DFT results

r²SCAN run on Zr5TaGe4 [P4/m] finished: energy above the ground-state hull = 19 meV/atom, cohesive energy (E_coh) = 6.03 eV per atom, DOS(EF) = 0.60 per eV per atom, bare Sommerfeld coefficient = 14.0 mJ/(mol K²), density ρ = 8.14 g/cm³, formation energy E_f calculated with spin–orbit coupling (SOC) = -0.835 eV per atom
r²SCAN run on La2Ir3ZnGa4 [P-4m2] finished: energy above the ground-state hull = 67 meV/atom, cohesive energy (E_coh) = 4.92 eV per atom, DOS(EF) = 0.71 per eV per atom, bare Sommerfeld coefficient = 16.6 mJ/(mol K²), density ρ = 10.43 g/cm³, formation energy E_f calculated with spin–orbit coupling (SOC) = -0.705 eV per atom
r²SCAN run on SnRh5B2 [Immm] finished: energy above the ground-state hull = 53 meV/atom, cohesive energy (E_coh) = 5.72 eV per atom, DOS(EF) = 0.53 per eV per atom, bare Sommerfeld coefficient = 10.00 mJ/(mol K²), density ρ = 10.47 g/cm³, formation energy E_f calculated with spin–orbit coupling (SOC) = -0.360 eV per atom
r²SCAN run on RhCoY6 [Pmn2_1] finished: energy above the ground-state hull = 17 meV/atom, cohesive energy (E_coh) = 4.63 eV per atom, DOS(EF) = 1.00 per eV per atom, bare Sommerfeld coefficient = 18.80 mJ/(mol K²), density ρ = 5.38 g/cm³
r²SCAN run on Rh4Mg3Th [R-3m] finished: energy above the ground-state hull = 0.0 meV/atom, cohesive energy (E_coh) = 4.78 eV per atom, DOS(EF) = 0.30 per eV per atom, bare Sommerfeld coefficient = 5.68 mJ/(mol K²), density ρ = 8.87 g/cm³, formation energy E_f calculated with spin–orbit coupling (SOC) = -0.680 eV per atom
r²SCAN run on CuSc4C2Sb [P-6m2] finished: energy above the ground-state hull = 114 meV/atom, cohesive energy (E_coh) = 5.33 eV per atom, DOS(EF) = 0.35 per eV per atom, bare Sommerfeld coefficient = 6.56 mJ/(mol K²), density ρ = 4.76 g/cm³, formation energy E_f calculated with spin–orbit coupling (SOC) = -0.604 eV per atom
r²SCAN run on La2Pd2In [P4/mbm] finished: energy above the ground-state hull = 0.0 meV/atom, cohesive energy (E_coh) = 4.59 eV per atom, DOS(EF) = 0.62 per eV per atom, bare Sommerfeld coefficient = 7.25 mJ/(mol K²), density ρ = 8.09 g/cm³
r²SCAN run on ZnReTi2 [P4/mmm] finished: energy above the ground-state hull = 0.0 meV/atom, cohesive energy (E_coh) = 5.01 eV per atom, DOS(EF) = 0.62 per eV per atom, bare Sommerfeld coefficient = 5.84 mJ/(mol K²), density ρ = 9.47 g/cm³, formation energy E_f calculated with spin–orbit coupling (SOC) = -0.398 eV per atom